First-principles data

Compound, Symmetry, Functional, Remark, Net magnetic moment per formula unit [μB]
O5 S1 Sn1, "C2/c, no. 15", r2SCAN, -, 0.00
Al2 Eu1 Se4, "Cccm, no. 66", r2SCAN+rVV10, the magnetic order is undecided, 7.0
Cs1 P3 Sn1 Zn2, "P4₂/mmc, no. 131", r2SCAN, -, 0.00
Co1 Si2, "P6/mmm, no. 191", WC, -, 0.00